According to r2SCAN, aragonite (CaCO$_3$) has a unit cell volume of 224.2 Å³ and a number of atoms in the cell of 20.
According to LDA, rock-salt ZnSe has a cell volume V of 141.2 Å³ and a number of atoms in the cell of 8.